First-principles data

Task: estimate the DFT-PBEsol result for ZnRh<sub>2</sub>In [Fm-3m].
Answer: DOS within ~0.2 eV of E<sub>F</sub> 0.320 states/eV per atom and mean magnitude of the group velocity on the Fermi surface 6.724 10⁵ m/s

Task: estimate the DFT-r2SCAN result for Mn<sub>5</sub>Ge [Cmmm].
Answer: optical dielectric constant (real part, 633 nm) 2.8 and ε<sub>2</sub> at 633 nm 17

Q: What does DFT-r2SCAN give for the (021) La<sub>3</sub>AlPo<sub>6</sub> surface [Cmc2<sub>1</sub>]?
A: The surface formation energy is 0.33 J/m2.

Q: What does r2SCANh give for CeNi<sub>2</sub>Al<sub>3</sub> [P6/mmm]?
A: The magnetic moment is 0.16 μB per atom.

Q: What does DFT-PBEsol give for W<sub>4</sub>BeB<sub>4</sub> [Cmcm]?
A: The ΔE<sub>f</sub> is -0.37 eV atom⁻¹.

Q: What does DFT-r2SCAN give for Sc<sub>5</sub>Sn [Cmmm]?
A: The per-atom electron population of the occupied Sc(3d) states is 1.9, the centre of gravity of the occupied Sc 3d states with respect to the Fermi energy is -1.06 eV, the per-atom electron population of the occupied Sn(5s) states is 1.4, the centre of gravity of the occupied Sn 5s states with respect to the Fermi energy is -7.89 eV, the per-atom electron population of the occupied Sn(5p) states is 3.5 and the centre of gravity of the occupied Sn 5p states with respect to the Fermi energy is -2.59 eV.

Task: estimate the DFT-r2SCAN result for LaAu<sub>3</sub>Sn<sub>2</sub> [Immm].
Answer: density of states at the Fermi level with spin-orbit coupling 0.35 per eV per atom

Q: What does DFT-r2SCAN give for C2H6KN4O4P [Fdd2]?
A: The powder SHG coefficient is 0.83 pm/V, the maximum second-order NLO coefficient d for co-polarized fundamental and SH waves is 1.22 pm/V and the Miller's delta is 0.220 pm/V.

Task: estimate the DFT-HSE06 result for N on Te's site in Sc2Te3 [Fddd] (site 16e at 0.38 0.12 0.12).
Answer: (0/−) thermodynamic transition level above the valence band edge 0.00 eV and (0/−) thermodynamic transition level below the conduction band edge 0.61 eV

Task: estimate the DFT-r2SCAN result for BaSrAu<sub>2</sub> [Amm2].
Answer: interband ε<sub>2</sub> at 0.5 eV 41, interband ε<sub>2</sub> at 0.75 eV 32, interband ε<sub>2</sub> at 1 eV 21, interband ε<sub>2</sub> at 1.25 eV 17, interband ε<sub>2</sub> at 1.5 eV 12 and interband ε<sub>2</sub> at 2 eV 4.9

Q: What does r2SCAN+rVV10 give for Sc<sub>5</sub>PTe<sub>5</sub> [C2/m]?
A: The optical dielectric constant (real part, 633 nm) is 9.8 and the ε<sub>2</sub> at 633 nm is 6.7.

Task: estimate the DFT-r2SCAN result for Zn<sub>3</sub>Te<sub>2</sub>Se [Cc] (remark: signs depend on the cell's orientation).
Answer: SHG coefficient d<sub>33</sub> -48.2 pm/V, SHG coefficient d<sub>12</sub> -33.8 pm/V, SHG coefficient d<sub>11</sub> 33.2 pm/V, SHG coefficient d<sub>32</sub> 23.9 pm/V, SHG coefficient d<sub>31</sub> 23.5 pm/V and SHG coefficient d<sub>13</sub> -0.17 pm/V